Hf5 Sb1 (space group C2/m, no. 12)
functional: r2SCAN
convex hull distance ΔE_hull: 75 meV atom⁻¹
cohesive energy of the solid: 5.94 eV/atom
density of states at the Fermi level: 0.75 per eV per atom
bare Sommerfeld coefficient: 10.56 mJ/(mol K²)
ρ: 12.79 g/cm3
E_form (SOC): -0.218 eV/atom

Co1 Pt8 W2 (space group C2/m, no. 12)
functional: r2SCAN
convex hull distance ΔE_hull: 63 meV atom⁻¹
cohesive energy of the solid: 6.21 eV/atom
density of states at the Fermi level: 0.74 per eV per atom
bare Sommerfeld coefficient: 19.2 mJ/(mol K²)
ρ: 19.95 g/cm3
E_form (SOC): -0.179 eV/atom

Al1 Mn8 Nb2 Ta1 (space group P3m1, no. 156)
functional: r2SCAN
convex hull distance ΔE_hull: 31 meV atom⁻¹
cohesive energy of the solid: 4.27 eV/atom
density of states at the Fermi level: 0.67 per eV per atom
bare Sommerfeld coefficient: 19.0 mJ/(mol K²)
ρ: 8.16 g/cm3
E_form (SOC): -0.087 eV/atom

BaSrIn2Sn2 (space group P63/mmc)
functional: r2SCAN
convex hull distance ΔE_hull: 30 meV atom⁻¹
cohesive energy of the solid: 3.18 eV/atom
density of states at the Fermi level: 0.29 per eV per atom
bare Sommerfeld coefficient: 4.02 mJ/(mol K²)
ρ: 5.72 g/cm3
E_form (SOC): -0.657 eV/atom

Cu2 Ga1 S1 Te2 (space group Cc, no. 9)
functional: r2SCAN
convex hull distance ΔE_hull: 33 meV atom⁻¹
cohesive energy of the solid: 3.37 eV/atom
density of states at the Fermi level: 0.43 per eV per atom
bare Sommerfeld coefficient: 6.12 mJ/(mol K²)
ρ: 5.73 g/cm3
E_form (SOC): -0.348 eV/atom

Sc3FeAl3Ge2 (space group P-62m)
functional: r2SCAN
convex hull distance ΔE_hull: 0.0 meV atom⁻¹
cohesive energy of the solid: 4.61 eV/atom
density of states at the Fermi level: 0.16 per eV per atom
bare Sommerfeld coefficient: 3.42 mJ/(mol K²)
ρ: 4.53 g/cm3

Mg1 Sn2 Y1 (space group P4/mmm, no. 123)
functional: r2SCAN
convex hull distance ΔE_hull: 53 meV atom⁻¹
cohesive energy of the solid: 3.60 eV/atom
density of states at the Fermi level: 0.48 per eV per atom
bare Sommerfeld coefficient: 4.56 mJ/(mol K²)
ρ: 5.91 g/cm3
E_form (SOC): -0.509 eV/atom

SrSi2 (strontium disilicide) (space group P-3m1, no. 164)
functional: r2SCAN
convex hull distance ΔE_hull: 6 meV atom⁻¹
cohesive energy of the solid: 4.13 eV/atom
density of states at the Fermi level: 0.17 per eV per atom
bare Sommerfeld coefficient: 1.23 mJ/(mol K²)
ρ: 3.39 g/cm3
observed: SrSi2 (cubic, P4332): density 3.35 g/cm³

TaMo5 (space group Cmmm)
functional: r2SCAN
convex hull distance ΔE_hull: 6 meV atom⁻¹
cohesive energy of the solid: 6.11 eV/atom
density of states at the Fermi level: 0.46 per eV per atom
bare Sommerfeld coefficient: 6.54 mJ/(mol K²)
ρ: 11.45 g/cm3
E_form (SOC): -0.092 eV/atom

La1 Mg2 Sb2 (space group Cmcm, no. 63)
functional: r2SCAN+rVV10
convex hull distance ΔE_hull: 114 meV atom⁻¹
cohesive energy of the solid: 3.43 eV/atom
density of states at the Fermi level: 0.29 per eV per atom
bare Sommerfeld coefficient: 3.40 mJ/(mol K²)
ρ: 5.36 g/cm3
E_form (SOC): -0.743 eV/atom

Ga2 Ni5 Si1 (space group I4/mmm, no. 139)
functional: r2SCAN
convex hull distance ΔE_hull: 88 meV atom⁻¹
cohesive energy of the solid: 4.55 eV/atom
density of states at the Fermi level: 0.42 per eV per atom
bare Sommerfeld coefficient: 7.84 mJ/(mol K²)
ρ: 8.55 g/cm3

Mn1 Rh4 Ti1 Zn2 (space group P4/mmm, no. 123)
functional: r2SCAN
convex hull distance ΔE_hull: 0.0 meV atom⁻¹
cohesive energy of the solid: 4.75 eV/atom
density of states at the Fermi level: 0.46 per eV per atom
bare Sommerfeld coefficient: 8.72 mJ/(mol K²)
ρ: 9.79 g/cm3

Ga5 Mg6 Sn1 (space group Immm, no. 71)
functional: r2SCAN
convex hull distance ΔE_hull: 78 meV atom⁻¹
cohesive energy of the solid: 2.42 eV/atom
density of states at the Fermi level: 0.32 per eV per atom
bare Sommerfeld coefficient: 8.9 mJ/(mol K²)
ρ: 4.41 g/cm3
E_form (SOC): -0.111 eV/atom

Ba1 P2 Pd2 (space group P4/mmm, no. 123)
functional: r2SCAN
convex hull distance ΔE_hull: 0.0 meV atom⁻¹
cohesive energy of the solid: 4.31 eV/atom
density of states at the Fermi level: 0.20 per eV per atom
bare Sommerfeld coefficient: 2.35 mJ/(mol K²)
ρ: 6.53 g/cm3

Au1 Pd2 Ti1 (space group Pmmn, no. 59)
functional: r2SCAN
convex hull distance ΔE_hull: 5 meV atom⁻¹
cohesive energy of the solid: 4.65 eV/atom
density of states at the Fermi level: 0.50 per eV per atom
bare Sommerfeld coefficient: 4.72 mJ/(mol K²)
ρ: 12.29 g/cm3
E_form (SOC): -0.583 eV/atom

RuNb4S8 (space group P63/mmc)
functional: r2SCAN
convex hull distance ΔE_hull: 0.0 meV atom⁻¹
cohesive energy of the solid: 5.50 eV/atom
density of states at the Fermi level: 0.25 per eV per atom
bare Sommerfeld coefficient: 7.8 mJ/(mol K²)
ρ: 5.25 g/cm3

Hf2RuCu (space group P4/mmm)
functional: r2SCAN
convex hull distance ΔE_hull: 58 meV atom⁻¹
cohesive energy of the solid: 6.19 eV/atom
density of states at the Fermi level: 0.66 per eV per atom
bare Sommerfeld coefficient: 6.20 mJ/(mol K²)
ρ: 12.87 g/cm3
E_form (SOC): -0.470 eV/atom

Mo4Rh3Pt2 (space group C2/m)
functional: r2SCAN
convex hull distance ΔE_hull: 61 meV atom⁻¹
cohesive energy of the solid: 5.81 eV/atom
density of states at the Fermi level: 0.70 per eV per atom
bare Sommerfeld coefficient: 14.94 mJ/(mol K²)
ρ: 13.56 g/cm3
E_form (SOC): -0.230 eV/atom

Ca2Pt2ZnAl (space group Ibam)
functional: r2SCAN
convex hull distance ΔE_hull: 29 meV atom⁻¹
cohesive energy of the solid: 4.35 eV/atom
density of states at the Fermi level: 0.42 per eV per atom
bare Sommerfeld coefficient: 6.00 mJ/(mol K²)
ρ: 7.51 g/cm3
E_form (SOC): -0.898 eV/atom

Fe6 Rh1 Si1 (space group P4/mmm, no. 123)
functional: r2SCAN
convex hull distance ΔE_hull: 106 meV atom⁻¹
cohesive energy of the solid: 4.89 eV/atom
density of states at the Fermi level: 0.70 per eV per atom
bare Sommerfeld coefficient: 13.12 mJ/(mol K²)
ρ: 8.01 g/cm3

Ru1 Y4 Zn1 (space group C2/c, no. 15)
functional: r2SCAN
convex hull distance ΔE_hull: 38 meV atom⁻¹
cohesive energy of the solid: 4.33 eV/atom
density of states at the Fermi level: 0.81 per eV per atom
bare Sommerfeld coefficient: 11.40 mJ/(mol K²)
ρ: 5.50 g/cm3

Rh1 Zn1 Zr2 (space group Amm2, no. 38)
functional: r2SCAN
convex hull distance ΔE_hull: 48 meV atom⁻¹
cohesive energy of the solid: 5.12 eV/atom
density of states at the Fermi level: 0.70 per eV per atom
bare Sommerfeld coefficient: 6.64 mJ/(mol K²)
ρ: 7.87 g/cm3

Mo5 Nb6 Ta1 (space group Cmmm, no. 65)
functional: r2SCAN
convex hull distance ΔE_hull: 28 meV atom⁻¹
cohesive energy of the solid: 6.33 eV/atom
density of states at the Fermi level: 0.65 per eV per atom
bare Sommerfeld coefficient: 18.4 mJ/(mol K²)
ρ: 9.98 g/cm3
E_form (SOC): -0.104 eV/atom

Tb2MnGa6 (space group Fm-3m)
functional: r2SCAN
convex hull distance ΔE_hull: 0.0 meV atom⁻¹
density of states at the Fermi level: 0.24 per eV per atom
bare Sommerfeld coefficient: 5.13 mJ/(mol K²)
ρ: 7.92 g/cm3
non-4f contribution to the total magnetic moment: 2.58 μB per formula unit

Nb2 O12 P3 (space group Pbcn, no. 60)
functional: r2SCAN
convex hull distance ΔE_hull: 0.0 meV atom⁻¹
cohesive energy of the solid: 5.95 eV/atom
density of states at the Fermi level: 0.18 per eV per atom
bare Sommerfeld coefficient: 7.0 mJ/(mol K²)
ρ: 3.30 g/cm3

Ba1 Mg1 O1 Sr2 (space group P4/mmm, no. 123)
functional: r2SCAN+rVV10
convex hull distance ΔE_hull: 90 meV atom⁻¹
cohesive energy of the solid: 3.32 eV/atom
density of states at the Fermi level: 0.58 per eV per atom
bare Sommerfeld coefficient: 6.85 mJ/(mol K²)
ρ: 3.77 g/cm3

S4 Sc1 Sr2 Y1 (space group P2/m, no. 10)
functional: r2SCAN
convex hull distance ΔE_hull: 67 meV atom⁻¹
cohesive energy of the solid: 5.21 eV/atom
density of states at the Fermi level: 0.40 per eV per atom
bare Sommerfeld coefficient: 7.52 mJ/(mol K²)
ρ: 3.97 g/cm3

NbGa2Al (space group I-4m2)
functional: r2SCAN
convex hull distance ΔE_hull: 0.0 meV atom⁻¹
cohesive energy of the solid: 4.35 eV/atom
density of states at the Fermi level: 0.12 per eV per atom
bare Sommerfeld coefficient: 1.12 mJ/(mol K²)
ρ: 6.87 g/cm3

Pt1 S4 Se2 Ta2 (space group C2/m, no. 12)
functional: r2SCAN+rVV10
convex hull distance ΔE_hull: 22 meV atom⁻¹
cohesive energy of the solid: 5.43 eV/atom
density of states at the Fermi level: 0.13 per eV per atom
bare Sommerfeld coefficient: 2.70 mJ/(mol K²)
ρ: 7.64 g/cm3
E_form (SOC): -0.922 eV/atom

La2Pd6GaB (space group Pmmn)
functional: r2SCAN
convex hull distance ΔE_hull: 68 meV atom⁻¹
cohesive energy of the solid: 4.91 eV/atom
density of states at the Fermi level: 0.42 per eV per atom
bare Sommerfeld coefficient: 9.8 mJ/(mol K²)
ρ: 8.99 g/cm3

Nb2 O6 Y1 (space group C2/m, no. 12)
functional: r2SCAN
convex hull distance ΔE_hull: 98 meV atom⁻¹
cohesive energy of the solid: 6.92 eV/atom
density of states at the Fermi level: 0.17 per eV per atom
bare Sommerfeld coefficient: 3.51 mJ/(mol K²)
ρ: 5.03 g/cm3

C2 Nb4 Ni1 S4 (space group P2/m, no. 10)
functional: r2SCAN
convex hull distance ΔE_hull: 25 meV atom⁻¹
cohesive energy of the solid: 6.17 eV/atom
density of states at the Fermi level: 0.29 per eV per atom
bare Sommerfeld coefficient: 7.6 mJ/(mol K²)
ρ: 5.98 g/cm3